We ran r2SCAN meta-GGA on Cu6Au8Ga (R-3) and found that its cell volume V (hexagonal axes, Z = 3) is 728.6 Å³.